Computed values

Calculations on YMgGa (#189) with r2SCAN meta-GGA yield a hyperbolic window width ΔE of 0.00 eV, a C* (CIE L*C*h) of 4, a CIE 1976 lightness (L*) of 82, a CIE a* of -3, a b* of 3 and a solar absorptance of a flat surface of 41 %.